Computed values

Formula, Symmetry, Theory, Quadrupole coupling size (Br) [MHz], Highest NQR line (Br) [MHz]
C6H24Br2N4O2, P21/c, r2SCAN+rVV10, 39.5, 21.1